{"compound": "LiTc3As2", "space_group": "C2/m", "method": "r²SCAN", "conventional cell volume [Å³]": 389.0, "number of formula units Z": 4}
{"compound": "V10Ge6B", "space_group": "P-31m", "method": "r²SCAN", "conventional cell volume (Z = 1) [Å³]": 224.1}
{"compound": "Ag2Mg2In2TeSe5", "space_group": "P1", "method": "HSE06", "unit cell volume (12 atoms) [Å³]": 344.5}
{"compound": "KNaV2O6", "space_group": "C2/c", "method": "r2SCAN+rVV10", "cell volume [Å³]": 579.2, "number of formula units Z": 4}
{"compound": "ZrNbS4", "space_group": "P2/m", "method": "GFN1-xTB (tight binding)", "remark": "doubtful: it relaxed to a cell whose proportions differ from the given one's by over 8%", "unit cell volume [Å³]": 112.1, "number of formula units Z": 1}
{"compound": "1T-TiTe2", "space_group": "P-3m1", "method": "r2SCAN+rVV10", "conventional cell volume [Å³]": 81.93, "number of formula units Z": 1}
{"compound": "PdSi", "space_group": "Pmmn", "method": "PBE", "cell volume V (Z = 2) [Å³]": 57.84}
{"compound": "Cs3Na2TaO5", "space_group": "Cc", "method": "r²SCAN", "volume of the conventional unit cell (44 atoms) [Å³]": 920.0}
{"compound": "Ru2Pt3", "space_group": "R-3m", "method": "BEEF-vdW", "unit-cell volume (hexagonal axes) [Å³]": 227.0, "number of atoms in the cell": 15}
{"compound": "L10 CuNi", "method": "RPBE", "volume of the unit cell (2 atoms) [Å³]": 23.37, "volume per atom [Å³]": 11.69}
{"compound": "Ga3AlP2N2", "space_group": "Pmm2", "method": "PBEsol", "unit-cell volume [Å³]": 121.9, "number of formula units Z": 1, "volume per atom [Å³]": 15.23}
{"compound": "Mg3HgTe4", "space_group": "P-43m", "method": "BLYP", "volume of the conventional unit cell [Å³]": 294.6, "number of formula units Z": 1}
{"compound": "TaNbMo2O8", "space_group": "P-1", "method": "PBE", "cell volume V [Å³]": 131.0, "number of atoms in the cell": 12, "volume per atom [Å³]": 10.92}
{"compound": "Tl2Zr6N5", "space_group": "P-3m1", "method": "r²SCAN", "unit cell volume [Å³]": 194.0, "number of atoms in the cell": 13}
{"compound": "Pt6NiZn2", "space_group": "Fmmm", "method": "PBEsol", "conventional cell volume (Z = 4) [Å³]": 505.2}
{"compound": "Al5P4Sb", "space_group": "I-4", "method": "PBEsol", "cell volume V [Å³]": 438.4, "number of atoms in the cell": 20, "volume per atom [Å³]": 21.92}